Calculated properties

With MACE-MPA-0 (machine-learned potential), we obtain for Sr2HfNbO6 (space group P4/mmm, #123) a unit-cell volume of 139.3 Å³ and a number of formula units Z of 1.

With HSE06, we obtain for Si(SO4)2 (space group P21/c, #14) a unit-cell volume (Z = 4) of 473.9 Å³.

Calculations on TiSn2 (space group Fddd, #70) with PBEsol yield a unit-cell volume (48 atoms) of 1038 Å³.

With PET-OMAD-S (machine-learned potential), we obtain for MgLaSc2Pd4 (space group R-3m, #166) a unit-cell volume (hexagonal axes, 24 atoms) of 458.6 Å³ and a volume per atom of 19.11 Å³.

With r²SCAN+rVV10, we obtain for Sn(BF4)I (space group C2/m, #12) a unit-cell volume (28 atoms) of 555.8 Å³.

Calculations on Cu3Ni3Sb2 (space group Fmmm) with PBEsol yield a unit-cell volume of 422.4 Å³ and a number of atoms in the cell of 32.

With PBE, we obtain for K2SiH7 (space group R-3m, #166) a unit-cell volume (hexagonal axes, 60 atoms) of 766.2 Å³.

Calculations on V2Co5Ni (space group I4/mmm, #139) with r2SCAN (remark: doubtful) yield a unit-cell volume of 173.5 Å³, a number of formula units Z of 2 and a volume per atom of 10.84 Å³.

Calculations on wurtzite AlP with PBEsol yield a unit-cell volume (Z = 2) of 82.11 Å³.

Calculations on NaLu3O5 (space group Cm, #8) with r²SCAN+rVV10 yield a unit-cell volume (18 atoms) of 246.2 Å³ and a volume per atom of 13.68 Å³.

With HSE06, we obtain for K2ZrBr5I (space group I4mm, #107) a unit-cell volume (Z = 2) of 680.1 Å³.

Calculations on olivine MgFeSiO4 with r²SCAN+U yield a unit-cell volume of 299.9 Å³ and a number of atoms in the cell of 28.

With PBE+D3(BJ), we obtain for ZrSeTe (space group C2/m, #12) a unit-cell volume (Z = 4) of 319.3 Å³.

Calculations on NaBa2Sr2B3N6 (space group Fmmm, #69) with revTPSS yield a unit-cell volume of 917.5 Å³ and a number of formula units Z of 4.

With rVV10, we obtain for Se2Br (space group C2/m, #12) a unit-cell volume (12 atoms) of 338.8 Å³.

Calculations on Pd4SiGe3 (space group Pm, #6) with r2SCAN yield a unit-cell volume of 126.5 Å³ and a number of formula units Z of 1.